Crystal  Symmetry  Case  Theory  Remark  E_f [eV]
orthorhombic TaTi3C4  Cmmm, orthorhombic  neutral native C interstitial, 32-site supercell, all Δμ = 0 relative to the elemental phases  DFT-HSE06  doubtful: it includes the strain energy of another functional's geometry  4.36